DFT results

r2SCAN + SOC predicts that Rb2HgGeO4 in I-4 has a valence spin splitting of 40 meV and a conduction spin splitting of 0.00 meV.

r2SCAN + SOC gives RbAgS3 in C2/c a valence spin splitting of 0.00 meV, a valence spin splitting coefficient α of 0.00 eV Å, a conduction spin splitting of 0.00 meV and a conduction spin splitting coefficient α of 0.00 eV Å.

r2SCAN + SOC predicts that Rb2NaNbS4 in P-1 has a valence spin splitting of 0.00 meV, a valence spin splitting coefficient α of 0.00 eV Å, a conduction spin splitting of 0.00 meV and a conduction spin splitting coefficient α of 0.00 eV Å.

r2SCAN + SOC gives Li2ZrWN4 in Pmn21 a valence spin splitting of 10 meV and a conduction spin splitting of 45 meV.